DFT results

Q: What does PBEsol give for h-holmium manganite?
A: The elastic stiffness c33 is 346 GPa, the elastic stiffness c44 is 95.0 GPa and the elastic stiffness c66 is 57.8 GPa.